* CrMoB2 (Amm2): DFT-r2SCAN formation energy per atom -0.44 eV/atom